First-principles data

According to G0W0+BSE, Mg3ZnO4 (#65) (+1% biaxial strain in the (001) plane) has a refractive index at 589 nm including excitonic effects of 1.852.
According to HSE, KFe3(HAsO4)2(AsO4)2 (#15) has a calculated electronic band gap of 3.92 eV.
According to r²SCAN, Pd20Sb7 (#148) has a compression modulus of 153 GPa.
According to r²SCAN, Cd2PtSn (#36) (on the lattice of Mg2PtSn) has an average DOS within approximately ±0.2 eV of the Fermi level of 0.345 states/eV per atom.
According to r2SCAN+rVV10, Y3Sb2Se (#71) has a cell volume per atom of 27.6 Å^3/atom.
According to r²SCAN, the B-B pair (B_Si–B_Si) in silicon has an E_bind for (B_Si–B_Si)′′ from B_Si′ + B_Si′ (positive means attraction) of -1.04 eV.
At the r²SCAN level, a Ga atom occupying a Nb lattice site (Ga_Nb) in ζ-niobia (1 in 8) shows a ΔE_sub of 7.60 eV.
According to HSE06 + spin-orbit coupling, CB electrons in IrSbS (#29) has a thermopower at 300 K for a doping level of 1e+18 cm⁻³ of -440 uV/K, a thermopower at 300 K for a doping level of 1e+19 cm⁻³ of -246 uV/K, a thermopower at 300 K for a doping level of 1e+20 cm⁻³ of -88 uV/K and a thermopower at 300 K for a doping level of 1e+21 cm⁻³ of -38 uV/K.